Within DFT (r2SCAN), a complex of strontium at the hafnium position and aluminum at the hafnium position (Sr_Hf–Al_Hf) in monoclinic HfO₂ [P2₁/c] (remark: the host may rearrange around Al_Hf–Sr_Hf(0); the host may rearrange around Al_Hf–Sr_Hf(-1)) is found to have a (0/-) thermodynamic transition level above the valence band edge of 0.06 eV.
tetragonal intermetallic WPt₃Cu₂(110) surface [P4/mmm] (slab thickness = 5.9 Å) was studied in PET-OMAD-S (machine-learned potential), where its surface energy σ equals 2.42 J/m².
monoclinic chromium vanadium oxide CrV₂O₆ [C2] was studied in r²SCAN+U, where its Bader partial charge averaged over Cr sites equals 1.93 e, its Bader partial charge averaged over V sites equals 2.24 e and its Bader partial charge averaged over O sites equals -1.07 e.
Within DFT-PBEsol, RuPt [P4/mmm] (+2.25% shear strain between [001] and [100]) (remark: without LO-TO splitting) is found to have a highest-frequency Γ mode without LO–TO splitting of 216 cm⁻¹.
Within DFT (r2SCAN), monoclinic intermetallic La₃Cu₄Zn₇ [C2/m] is found to have a C_abs/V of a small sphere in water (400–700 nm) of 19 μm²/μm³ and a C_abs/V of a small sphere in water (700–1350 nm) of 4.1 μm²/μm³.
orthorhombic FeCm₃O₆ [Cmc2₁] was studied in hybrid DFT (HSE06), where its magnitude of the largest Cm magnetic moment within an atomic sphere equals 6.42 μB, its maximum absolute site-projected moment within Fe spheres equals 3.76 μB and its maximum absolute site-projected moment within O spheres equals 0.18 μB.
tetragonal intermetallic Ti₂NbAl₅ [I4/mmm] was studied in DFT (r2SCAN), where its real part ε1 of the complex permittivity for 633 nm light equals 3.6 and its imaginary part of the relative permittivity at 633 nm equals 26.
The (10-11) surface of Al3AsSe3 [R3m] was studied in r²SCAN+rVV10 (remark: may be polar), where its surface energy σ equals 0.82 J/m².
ferberite (FeO₄W) [P2/c] was studied in r²SCAN+U, where its magnitude of ms(Fe) with SOC equals 3.45 μB.
Within DFT (r2SCAN), orthorhombic intermetallic SrAl [Cmcm] is found to have a real part ε1 of the complex permittivity for 633 nm light of -1.6 and an imaginary part of the relative permittivity at 633 nm of 12.
triclinic barium osmium fluoride BaOs₂F₁₂ [P1̄] was studied in r²SCAN+rVV10 shifted to the HSE06 gap, where its long-wavelength limit of the optical refractive index n∞ equals 1.68, its clamped-ion dielectric permittivity ε(∞) equals 2.81, its refractive index at 589 nm equals 1.70, its zero-frequency electronic birefringence Δn(0) equals 0.026, its refractive-index anisotropy at 589 nm equals 0.027 and its Abbe no. equals 38.
Within DFT (r2SCAN), orthorhombic CsH₈N₃ [C222₁] is found to have a r2SCAN band gap without spin-orbit coupling of 2.72 eV.
monoclinic CN₂Ti₈ [C2/m] was studied in DFT (r2SCAN), where its Ti 3d partial density of states at the Fermi level per eV per Ti atom equals 0.84, its C 2p partial density of states at the Fermi level per eV per C atom equals 0.075 and its N 2p partial density of states at the Fermi level per eV per N atom equals 0.068.
Within r²SCAN+rVV10, TlTbP2Se6 [P21] (at 300 K) is found to have a median heat-carrier MFP of 37 nm, a v_median of heat-carrying phonons of 1.5 km s⁻¹ and a median lifetime of heat-carrying phonons of 21 ps.
tetragonal nickel lithium phosphide Ni₅LiP [P4/mmm] (+4.5% [110] uniaxial strain) was studied in DFT-PBEsol, where its magnetization M equals 0.04 μB/atom.
The (001) surface of alpha-RuP4 [P21/c] (ending in half a plane of P over P) was studied in DFT (r2SCAN), where its depth of empty surface states below the conduction band minimum equals 0.12 eV and its mean in-plane tensile surface stress equals 3.0 N/m.